First-principles data

Within r2SCAN, MoSi3C4 in Fmm2, no. 42 is found to have a unit cell volume (32 atoms) of 360.7 Å³.
Sn2Bi2Te2S3 in Cm was studied in SevenNet-l3i5 (machine-learned potential), where its unit cell volume (18 atoms) equals 561.5 Å³ and its volume per atom equals 31.19 Å³.